Within r2SCAN, In3Ni5 (No. 65) is found to have a shear modulus of 44.5 GPa, a Young's modulus of 121 GPa, a Poisson ratio of 0.36, a density of 9.52 g/cm³, a hydrostatic bulk modulus of 150 GPa and a universal anisotropy index of 2.0.
Within r2SCAN, NbPd6Te (No. 123) is found to have a shear modulus of 43.1 GPa, a Young's modulus of 118 GPa, a Poisson ratio of 0.37, a density of 11 g/cm³, a hydrostatic bulk modulus of 155 GPa and a universal anisotropy index of 1.0.
Within r2SCAN, PdAs2O6 (P-31m) is found to have a shear modulus of 86.0 GPa, a Young's modulus of 220 GPa, a Poisson ratio of 0.28, a density of 6.15 g/cm³, a hydrostatic bulk modulus of 154 GPa and a universal anisotropy index of 0.69.
CaCoIr2Ga4 (R-3m) was studied in r2SCAN, where its shear modulus equals 48.4 GPa, its Young's modulus equals 125 GPa, its Poisson ratio equals 0.30, its density equals 9.59 g/cm³, its hydrostatic bulk modulus equals 93.2 GPa and its universal anisotropy index equals 2.2.
Within r2SCAN, PdPt7Bi2P2 (I4/mmm) is found to have a shear modulus of 46.6 GPa, a Young's modulus of 127 GPa, a Poisson ratio of 0.36, a density of 14.4 g/cm³, a hydrostatic bulk modulus of 153 GPa and a universal anisotropy index of 0.87.
Within r2SCAN, Ni3RhTb4 (No. 25) is found to have a shear modulus of 21 GPa and a Young's modulus of 59 GPa.
Within r2SCAN, IrV5W2 (No. 139) is found to have a shear modulus of 113 GPa, a Young's modulus of 295 GPa, a Poisson ratio of 0.31, a density of 12.2 g/cm³, a hydrostatic bulk modulus of 259 GPa and a universal anisotropy index of 0.31.
AsCu3 (No. 221) was studied in r2SCAN, where its shear modulus equals 40 GPa and its Young's modulus equals 109 GPa.